DFT results

r²SCAN+U run on CoHfF₆ (P-1) finished: unit cell volume (Z = 2) = 179.0 Å³
r²SCAN run on VCrGaN (P-3m1) finished: cell volume V = 93.84 Å³, number of formula units Z = 2